Calculated properties

brizziite (NaSbO3) by r²SCAN → vibrational free energy (50 K) 68 meV/atom, vibrational free energy (100 K) 67 meV/atom, vibrational free energy (200 K) 58 meV/atom, vibrational free energy (298 K) 42 meV/atom, vibrational free energy (600 K) -42 meV/atom, vibrational free energy (1000 K) -209 meV/atom
Cd2La4SrBaO10 [I422] by GGA-PBEsol → volume 15.8 Å³ per atom
Ga2SrSe2S2 [Cccm] by r²SCAN+rVV10 and r²SCAN → electron Frohlich coupling 1.17, electron polaron binding 35 meV, electron polaron mass 0.52 m_e, hole Frohlich coupling 1.69, hole polaron binding 51 meV, hole polaron mass 1.1 m_e
MgCdTe2 (magnesium cadmium telluride) [Cm], point defect N_Te, Wyckoff position 2a (0.81, 0, 0.93) by r²SCAN+rVV10 with HSE06 band edges (remark: further charges may be stable) → zero phonon line (electron capture at charge 0) 2.19 eV
CuMnInTe3 (copper manganese indium telluride) [Cm] by r²SCAN+rVV10 → electrons per atom (filled shells, Cu 3d) 9.8, band centre from the valence band top (filled shells, Cu 3d) -1.97 eV, electrons per atom (filled shells, Mn 3d) 5.4, band centre from the valence band top (filled shells, Mn 3d) -3.42 eV, electrons per atom (filled shells, In 5s) 1.2, band centre from the valence band top (filled shells, In 5s) -6.37 eV
intermetallic VMoAu [C2/m] by r²SCAN → states at the Fermi level per eV per atom of its element (V 3d) 0.76, states at the Fermi level per eV per atom of its element (Mo 4d) 0.36, states at the Fermi level per eV per atom of its element (Au 5d) 0.12
silver tantalate/BiAl0.25Sc0.75O3 heterojunction on a (001) AgTaO3 substrate by a dielectric-dependent hybrid+SOC (remark: this method failed a lab check: barrier for electrons) → electron barrier from the first layer into the second 0.325 eV
intermetallic LaPdCuGa2 [P4/nmm] by r²SCAN → mean Bader charge (La) 1.58 e, mean Bader charge (Pd) -1.09 e, mean Bader charge (Cu) -0.45 e, mean Bader charge (Ga) -0.02 e